crystal & symmetry & theory & result \\
\hline
cubic K$_{3}$ScF$_{6}$ & - & DFT-HSE06 & volume of the conventional unit cell 736.2 Å³; number of formula units Z 4 \\
GeAs2S5 & P-1 & r2SCAN+rVV10 & unit-cell volume 412.0 Å³; number of atoms in the cell 16 \\
monoclinic NaMnZr$_{2}$F$_{11}$ & No. 12 & r2SCAN+U & unit cell volume (Z = 2) 442.2 Å³; volume per atom 14.74 Å³ \\
high-temperature hexagonal cesium copper trichloride & - & DFT-PBE & volume of the unit cell (10 atoms) 282.0 Å³ \\
fcc strontium & - & vdW-DF2 & volume of the conventional unit cell (4 atoms) 201.1 Å³; volume per atom 50.27 Å³ \\
tetragonal Mn$_{3}$Ta$_{5}$ & No. 123 & DFT-PBEsol & conventional cell volume 118.9 Å³; number of atoms in the cell 8 \\
cubic Cu$_{3}$Pt & No. 225 & DFT-r2SCAN & volume of the conventional unit cell (16 atoms) 201.1 Å³ \\
HgAg$_{2}$SeI$_{2}$ & Cmc2$_{1}$ & DFT-r2SCAN & conventional cell volume 794.3 Å³; number of formula units Z 4; volume per atom 33.10 Å³ \\
IrCu2Al3 & Fmm2 & DFT-PBEsol & unit cell volume (Z = 4) 331.7 Å³ \\
trigonal LaYAl$_{2}$O$_{6}$ & No. 164 & DFT-PBE & conventional cell volume 128.6 Å³; number of atoms in the cell 10 \\
ZrTi3Mo6Cr2 & R3m & DFT-r2SCAN & unit cell volume (hexagonal axes) 586.1 Å³; number of formula units Z 3 \\
Bi2Po & P-3m1 & DFT-r2SCAN & unit-cell volume (Z = 3) 336.0 Å³ \\
body-centered cubic vanadium & - & DFT-PBEsol & unit cell volume 25.93 Å³; number of atoms in the cell 2 \\
L21 Ni$_{2}$NbAl & - & r2SCAN0 & cell volume (Z = 4) 206.6 Å³; volume per atom 12.91 Å³ \\
tetragonal Ir$_{2}$CoNiGe$_{8}$ & No. 139 & vdW-DF3-opt2 & unit-cell volume (24 atoms) 391.0 Å³ \\
cubic Sm$_{2}$RhCd & No. 225 & DFT-PBE & conventional cell volume (16 atoms) 388.8 Å³; volume per atom 24.30 Å³ \\
Ta3P5 & Cmcm & HSE03+SOC & unit cell volume (32 atoms) 559.1 Å³ \\
monoclinic Hg$_{3}$Bi$_{4}$Sb$_{2}$ & No. 12 & r2SCAN+rVV10 & unit cell volume 1105 Å³; number of atoms in the cell 36; volume per atom 30.69 Å³ \\
cubic IrGaSi & No. 216 & DFT-PBEsol & cell volume V (12 atoms) 192.0 Å³ \\
trigonal Sc$_{2}$CuGeO$_{5}$ & No. 156 & r2SCAN+rVV10 & volume of the unit cell 106.7 Å³; number of formula units Z 1 \\
Rb2AuBr & Cmcm & CAM-B3LYP & volume of the unit cell (16 atoms) 663.4 Å³ \\
hexagonal NaSnN & No. 186 & DFT-PBEsol & cell volume V 104.0 Å³; number of formula units Z 2; volume per atom 17.33 Å³ \\
SmMg16Al12 & I-43m & DFT-r2SCAN & unit cell volume 1150 Å³; number of atoms in the cell 58 \\
MgCdZn2O4 & P3m1 & DFT-PBEsol & volume of the conventional unit cell 205.1 Å³; number of formula units Z 2; volume per atom 12.82 Å³ \\